DFT results

Within PET-MAD-S 1.6+D3(BJ) (machine-learned potential), LuTeF in Cmcm, orthorhombic is found to have a unit cell volume (12 atoms) of 276.4 Å³ and a volume per atom of 23.03 Å³.

AGS in P3m1, trigonal was studied in r2SCAN+D3(BJ), where its unit cell volume (4 atoms) equals 73.95 Å³.

Within SevenNet-l3i5 (machine-learned potential), the bismuth ruthenium iron oxide BiRuFe$_2$O$_6$ in R3, rhombohedral is found to have a unit cell volume (hexagonal axes, Z = 3) of 368.6 Å³.

CoSrAsO$_5$ in C2, monoclinic was studied in PBE+U, where its unit cell volume (48 atoms) equals 703.7 Å³ and its volume per atom equals 14.66 Å³.

Within HSE06+D3, osmium(VIII) oxide in I-42m, tetragonal is found to have a unit cell volume (Z = 2) of 177.3 Å³.

cubic TiSnO$_3$ was studied in PET-OMAD-S (machine-learned potential), where its unit cell volume equals 59.19 Å³ and its number of atoms in the cell equals 5.

Within PET-OMat-S (machine-learned potential), the Sc-Ta-V-Ru compound Sc$_2$TaV$_5$Ru$_8$ in I4/mmm, tetragonal is found to have a unit cell volume (32 atoms) of 466.1 Å³.

the lithium copper tantalum sulfide LiCuTa2S4 in P21/m was studied in r2SCAN meta-GGA, where its unit cell volume equals 256.3 Å³ and its number of atoms in the cell equals 16.

Within r2SCAN+D3(BJ)-ATM, cadmium carbodiimide in R-3m, rhombohedral is found to have a unit cell volume (hexagonal axes) of 157.2 Å³, a number of atoms in the cell of 12 and a volume per atom of 13.10 Å³.

KTaSe3 in Cmc21 was studied in r2SCAN+rVV10, where its unit cell volume equals 546.4 Å³ and its number of atoms in the cell equals 20.

the Ta-Mo compound Ta$_2$Mo in P-3m1, trigonal was studied in MACE-MPA-0 (machine-learned potential), where its unit cell volume equals 103.6 Å³ and its number of atoms in the cell equals 6.

Within MACE-MPA-0 (machine-learned potential), the Ag-Cd compound Ag$_3$Cd in Pnnm, orthorhombic is found to have a unit cell volume (8 atoms) of 149.8 Å³.